CdInGaS₄ [Ama2, #40] by DFT-PBEsol -> unit cell volume 673.0 Å³, number of formula units Z 4
Sr₂FeAuO₆ [R-3, #148] by DFT-PBEsol (remark: not the ground state; doubtful) -> volume of the conventional unit cell (hexagonal axes, 30 atoms) 360.5 Å³, volume per atom 12.02 Å³
Ti4CoIr [Cmmm] by DFT (r2SCAN) -> cell volume 179.5 Å³, number of atoms in the cell 12
MgZn₂SbS₄ [I-42m, #121] by DFT (r2SCAN) -> unit cell volume 369.7 Å³, number of atoms in the cell 16
Cs₂NaLaBr₅Cl [I4mm, #107] by SevenNet-l3i5+D3(BJ) (machine-learned potential) -> unit cell volume 749.4 Å³, number of atoms in the cell 20
PrRu₂B₂ [Fddd, #70] by DFT (r2SCAN) -> volume of the unit cell 597.2 Å³, number of atoms in the cell 40, volume per atom 14.93 Å³
HMgOF [Pmn21] by DFT (r2SCAN) -> unit cell volume (Z = 2) 68.99 Å³
Sr2OI2 [Cmmm] by DFT (r2SCAN) -> cell volume 311.1 Å³, number of atoms in the cell 10, volume per atom 31.11 Å³
ordered Ge₀.₂₅Si₀.₇₅ [P-4m2, #115] by SCAN -> unit cell volume 82.60 Å³, number of atoms in the cell 4
Rb₅PCl₂ [P4/mmm, #123] by PBE+D3(BJ) -> unit cell volume 363.7 Å³, number of formula units Z 1, volume per atom 45.47 Å³
Cs₃KAuI₂Cl [Pm, #6] by DFT-PBEsol -> unit cell volume (8 atoms) 369.9 Å³
TaVN2 [P3m1] by PET-OMat-S (machine-learned potential) (remark: doubtful: it relaxed to a cell whose proportions differ from the given one's by over 8%) -> volume of the unit cell 48.43 Å³, number of atoms in the cell 4